compound & space group & functional & total moment (4f moments not included) [μB per formula unit] \\
\hline
Nd$_{3}$NiAlS$_{7}$ & P6$_{3}$ & DFT-r2SCAN & 0.00 \\